formula, case, functional, remark, standard deviation over sites of the transition level above valence band (+1/0) [eV], standard deviation over sites of the transition level above valence band (0/-1) [eV], standard deviation over sites of the transition level above valence band (-1/-2) [eV]
amorphous Si–N (42.9 at.% Si and 57.1 at.% N), manganese incorporated on the silicon site (MnSi), hybrid DFT (HSE06), this method failed its lab check in oxides; a learned potential made the glass, 0.35, 0.25, 0.19